Compound	Space group	System	Theory	Remark	Electronic specific heat coefficient [mJ/(mol K²)]
Ni₄Ag₃	I4/mmm	-	PBEsol+DMFT	-	85.19
NbAl	Cmcm	-	PBEsol+DMFT	-	1.672
MgNi₂Al	P4/mmm	(110)-oriented surface, 4.1 Å film	PBEsol+DMFT	-	8.032
Ta2RuAl3	P63/mmc	-	PBEsol+DMFT	-	10.932
Mo₂Ru₇Co₃	Pm	-	PBEsol+DMFT	-	30.65
TaNiGe	P4/nmm	-	PBEsol+DMFT	-	6.303
Co₂AlSi₂	C2/m	-	PBEsol+DMFT	-	3.870
Pt₂Rh₃Au₄	Fmm2	-	PBEsol+DMFT	-	54.459
Ca2LuPd7P3	I-4m2	-	PBEsol+DMFT	-	11.15
Pd₅Ni₇	C2/m	-	PBEsol+DMFT	-	300.2
Cu₂CoS₃	Pmmn	-0.5% uniaxial strain along [001]	PBEsol+DMFT	-	6.840
HfVSb	I4/mmm	+1% biaxial strain in the (110) plane	PBEsol+DMFT	doubtful: differences from other cells or methods may come from unequal k-meshes, smearings or other settings	4.218
Co3NP	Cmcm	-	PBEsol+DMFT	-	5.025
Ir₂Co₃	I4/mmm	(110)-oriented surface, 5.6 Å film	PBEsol+DMFT	-	82.70
NiCu₂Sn₄	C2/m	-	PBEsol+DMFT	-	6.251
Sc₃Ru₂Al	P4/mmm	-	PBEsol+DMFT	-	8.064
TiAgAl2	P-6m2	-	PBEsol+DMFT	-	5.204
ZrWCoSi₂	I4̄m2	+3% biaxial strain in the (001) plane, other dimensions held	PBEsol+DMFT	-	22.080
Co5Cu	P-6m2	-	PBEsol+DMFT	-	67.14
Ni₂SiSe₄	Fd3̄m	-	PBEsol+DMFT	-	19.026
MoTe₂F	R3̄m	on the lattice of CrTe2F	PBEsol+DMFT	-	16.744
full-Heusler ZrCo2Ga	Fm-3m	-1% biaxial strain in the (001) plane	PBEsol+DMFT	-	19.632
Nb₂Pt	I4/mcm	-	PBEsol+DMFT	-	7.527
HfZrWTiTe8	C2	-	PBEsol+DMFT	-	19.14
Co₂NiCu₂	C2/m	-2% uniaxial strain along [010]	PBEsol+DMFT	-	79.05
Ti₄N₃	R3̄m	-	PBEsol+DMFT	-	12.705
Zr₄CrZn₃	P4/mmm	-	PBEsol+DMFT	-	16.824
SrIrNiP₂	I4̄m2	-	PBEsol+DMFT	-	8.300
TiW₃	Immm	-	PBEsol+DMFT	-	7.584
Cu₂Co₂PtNi	P4/mmm	-	PBEsol+DMFT	-	131.58
Ti₆Ga₂C	Fm3̄m	(111)-oriented surface, 4.7 Å film	PBEsol+DMFT	-	56.430
HfZrIr₂Ni₂	Pm	-	PBEsol+DMFT	-	13.080